| Compound | Symmetry | Method | Result |
|---|---|---|---|
| Na3As-type sodium phosphide | - | PET-OMAD-S (machine-learned potential) | conventional cell volume (8 atoms) 185.4 Å³ |
| RbAu5 | #191 | r2SCAN meta-GGA | unit cell volume (6 atoms) 132.3 Å³ |
| GaAl7 | #123 | PET-OMAD-S (machine-learned potential) | unit cell volume 130.0 Å³; number of formula units Z 1 |
| α-Si3N4 | P31c | PET-MAD-S 1.6 (machine-learned potential) | unit-cell volume (28 atoms) 292.1 Å³ |
| wurtzite tin carbide | - | DFT (PBEsol) | conventional cell volume 63.38 Å³; number of formula units Z 2 |
| Ga5N2P2Sb | #119 | DFT (PBEsol) | unit-cell volume 352.2 Å³; number of atoms in the cell 20 |
| Mg4Ge2SnSiN8 | P1 | PET-MAD-S 1.6 (machine-learned potential) | cell volume V (16 atoms) 191.9 Å³ |
| Fe2V2O5F3 | #6 | r²SCAN+U | unit-cell volume (12 atoms) 129.1 Å³ |
| La4PtCu3 | #25 | MACE-MPA-0 (machine-learned potential) | volume of the unit cell 202.1 Å³; number of formula units Z 1 |
| SrAuSb | #187 | DFT (PBEsol) | cell volume V (3 atoms) 83.37 Å³; volume per atom 27.79 Å³ |
| LuSc7Te | #174 | SevenNet-0 (machine-learned potential) | unit-cell volume (9 atoms) 224.8 Å³ |
| cubic perovskite lead titanate | - | r2SCAN meta-GGA | volume of the unit cell 60.95 Å³; number of atoms in the cell 5 |
| MgCd3Te4 | #156 | PET-OMAD-S+D3(BJ) (machine-learned potential) | unit cell volume 262.0 Å³; number of formula units Z 1 |
| CdZnS2 | #156 | PBE+D4 | volume of the conventional unit cell 88.97 Å³; number of formula units Z 1; volume per atom 22.24 Å³ |
| BiHgS2Cl | #12 | vdW-DF3-opt2 | cell volume V (20 atoms) 534.6 Å³ |
| SrGa2Se4 (strontium selenogallate) | #66 | DFT (PBEsol) | unit cell volume 731.8 Å³; number of formula units Z 4 |
| NaScS2 | R-3m | r2SCAN meta-GGA | unit cell volume (hexagonal axes, 12 atoms) 241.1 Å³ |
| ZrMo2B4 | Immm | r2SCAN meta-GGA | unit cell volume 143.5 Å³; number of atoms in the cell 14 |
| Ta4CoFe3 | #123 | r²SCAN+rVV10 | cell volume V (8 atoms) 113.9 Å³ |
| WTi2ZrN4 | #10 | DFT (PBEsol) | unit cell volume (8 atoms) 80.48 Å³; volume per atom 10.06 Å³ |
| LaRuBiO6 | #149 | DFT (PBEsol) | volume of the unit cell (Z = 1) 130.5 Å³ |
| CSi3 | #166 | DFT-LDA | volume of the conventional unit cell (hexagonal axes, 24 atoms) 349.7 Å³; volume per atom 14.57 Å³ |
| Th3Ir | #221 | DFT (PBE) | volume of the conventional unit cell 107.6 Å³; number of atoms in the cell 4 |
| RbLiTa2O6 | #25 | SevenNet-0 (machine-learned potential) | volume of the unit cell 131.9 Å³; number of formula units Z 1 |
| Li2MnSnCl8 | #10 | r²SCAN+U+rVV10 | cell volume 266.3 Å³; number of atoms in the cell 12 |
| Sc4As2S3 | C2/m | r²SCAN+rVV10 | unit cell volume 2250 Å³; number of atoms in the cell 108 |
| Al2CoSn | P63/mmc | DFT (PBEsol) | cell volume V (8 atoms) 126.4 Å³ |
| CsNa3F4 | #221 | DFT (PBEsol) | cell volume V 144.6 Å³; number of formula units Z 1; volume per atom 18.07 Å³ |
| V2InO6 | #12 | PET-OMat-S (machine-learned potential) | volume of the unit cell (18 atoms) 215.4 Å³ |
| ScF3 (scandium fluoride) | #167 | DFT-LDA | unit cell volume (hexagonal axes) 377.5 Å³; number of atoms in the cell 24 |
| Pb2CdBr6 | #147 | r²SCAN+rVV10 | unit cell volume (9 atoms) 281.2 Å³ |
| SiSe (silicon monoselenide) | #36 | vdW-DF-cx | volume of the unit cell (8 atoms) 190.8 Å³; volume per atom 23.85 Å³ |